Calculated properties

CdGe$_3$O$_7$ in P-1 by r2SCAN meta-GGA → crystallographic density D$_x$ 5.83 g/cm^3, signed distance to the hull of all other phases (positive above) 108 meV/atom, atomization energy per atom 4.60 eV per atom